First-principles data

| compound | theory | areal energy density of the interface [J/m²] |
|---|---|---|
| Hf₅Ge₃/InGaAs₂(001) metal-semiconductor junction | DFT-r2SCAN | 0.28 |
| Cr3Si on Si(111), with segregated In | DFT-r2SCAN | 1.68 |
| NiSi₂/Si(110) metal-semiconductor junction, with B segregation | DFT-r2SCAN | 0.995 |
| Ta5Sb4 on Si(001) | DFT-r2SCAN | 1.28 |
| MgAu on GaN(0001) | DFT-r2SCAN | 1.25 |
| Mg/Si(111) metal-semiconductor junction | DFT-r2SCAN | 0.42 |
| YSb on 4H-SiC(0001) | DFT-r2SCAN | 1.70 |
| PdSb/GaN(000-1) metal-semiconductor junction | DFT-r2SCAN | 1.56 |
| ErPt₂/InGaP₂(001) metal-semiconductor junction | DFT-r2SCAN | 0.19 |
| NbCrN on ZnO(000-1) | DFT-r2SCAN | -2.17 |
| Ti₅Ge₃/InAs(110) metal-semiconductor junction | DFT-r2SCAN | 0.521 |
| TaV₂/Ga₂AsSb(110) metal-semiconductor junction | DFT-r2SCAN | 0.16 |